Q: What does r2SCAN+rVV10 give for K3Ca2UTe6 [C2/m]?
A: The rms displacement along one axis at 0 K (K) is 0.065 Å, the rms displacement along one axis at 0 K (Ca) is 0.056 Å, the rms displacement along one axis at 0 K (U) is 0.032 Å and the rms displacement along one axis at 0 K (Te) is 0.042 Å.